When Ni2Mn3O8 (C2/m) (temperature: 300, mass of: Ni, mass: 184.0) is calculated with Boltzmann equation in r2SCAN+U, with Ni's mass set to 184 (remark: without scattering by spins), the b-axis lattice thermal conductivity κl at room temperature from Boltzmann transport theory in r2SCAN+U, with one element assigned a different mass is 21.00 W/mK and the c-axis lattice thermal conductivity at room temperature from the Boltzmann transport equation in r2SCAN+U with the atomic mass of one element modified is 23.44 W/mK.